First-principles data

| Compound | Space group | System | Functional | Largest Sn–ligand distance in the first coordination shell [Å] | Strain averaged over the two transverse directions [%] |
|---|---|---|---|---|---|
| PbSnSSe | P2/m, #10 | uniaxial [100] strain of -0.5% | DFT (r2SCAN) | 2.967 | 0.178 |